Computed values

[r2SCAN] Y3Ag3Ga8 (No. 71), (100)-oriented surface, Y3Ag3Ga8-terminated, with Y3Ag3Ga8 beneath: electron work function = 4.3 eV
[r2SCAN] L21 Pd2TiIn, (331)-oriented surface: electron work function = 4.0 eV
[HSE06] TiPd2Sn (No. 139), (100)-oriented surface, 6.4 Å film: electron work function = 4.4 eV
[r2SCAN] MnAuAg (No. 107), (110)-oriented surface, 9.4 Å film: electron work function = 4.4 eV
[PBEsol] ZrTi4 (I4/m), (110) surface, 13.9 Å film: electron work function = 3.4 eV
[r2SCAN] HfTaSn (No. 139), (101)-oriented surface, terminated by half a plane of Sn, with Hf beneath: electron work function = 4.2 eV
[r2SCAN] HfMn2 (No. 194), (10-11)-oriented surface, Hf-terminated, with 2 Mn beneath: electron work function = 3.8 eV
[r2SCAN] YNi4Si (No. 65), (131)-oriented surface, no spin: electron work function = 4.1 eV
[PBEsol] Ni4Be3Si2 (No. 166), (0001)-oriented surface, no spin: electron work function = 4.9 eV
[r2SCAN] Mn2Ni3Pt3 (No. 47), (010)-oriented surface, Mn2NiPt-terminated, with Ni2Pt2 beneath: electron work function = 4.6 eV
[r2SCAN] La5Cu4AuAl15 (No. 107), (101)-oriented surface, Al-terminated, with Al, Cu, Al, La, Al, Al, Cu, Al, La, Al, Al and Au beneath: electron work function = 4.1 eV
[PBEsol] IrBiSb (No. 14), (100)-oriented surface, 18.3 Å film: electron work function = 4.4 eV
[BEEF-vdW] U2Ni2In (No. 127), (100)-oriented surface, 7.4 Å film (remark: doubtful): electron work function = 3.4 eV
[r2SCAN] Sc3IrZn3Ge2 (No. 189), (11-20)-oriented surface, Zn-terminated, with 2 Sc beneath: electron work function = 3.1 eV
[r2SCAN] MgHgSi (No. 216), (110)-oriented surface: electron work function = 4.0 eV
[LDA] YCu4 (I4/mmm), (001) surface, 8.9 Å film: electron work function = 3.8 eV
[r2SCAN] BaRhN (No. 131), (001)-oriented surface, terminated by half a plane of Ba, with RhN beneath: electron work function = 1.4 eV
[r2SCAN] BaCaZn2Ge2 (No. 164), (10-11)-oriented surface, Ca-terminated, with Zn beneath: electron work function = 2.6 eV
[r2SCAN] Ta2NbW3Mo6 (No. 71), (011)-oriented surface, Mo-terminated, with W, Mo, Ta, Mo, W, Mo and Ta beneath: electron work function = 3.9 eV
[r2SCAN] Sr2Pt3ZnGe4 (No. 115), (001)-oriented surface, terminated by half a plane of Sr, with Pt beneath: electron work function = 2.1 eV
[r2SCAN] Mg2Ga (No. 190), (10-11)-oriented surface, Mg-terminated, with Mg and Ga beneath: electron work function = 3.7 eV
[PBEsol] NiAgCu4 (P-3m1), (10-10) surface, 4.5 Å film: electron work function = 4.7 eV
[r2SCAN] Ti3N (No. 167), (11-23)-oriented surface, terminated by half a plane of N, with 2 Ti beneath: electron work function = 4.0 eV
[r2SCAN+SOC] Ti2PtAgAl2 (No. 187), (11-20)-oriented surface, 8.8 Å film: electron work function = 4.7 eV